Simulation summary

LaSnO (P4/nmm) by DFT (PBEsol) → density 6.69 g/cm3, E_hull (compound itself excluded from the hull) -28 meV atom⁻¹, N(EF) 0.22 per eV per atom
lead aluminate (PbAl2O4) (Ama2) by DFT (r2SCAN) → energy above the convex hull 6 meV atom⁻¹, cohesive energy per atom 5.77 eV per atom, density 5.42 g/cm3, formation enthalpy with spin-orbit coupling -2.670 eV per atom [measured: PbAl2O4 (P21): density = 5640 kg/m³]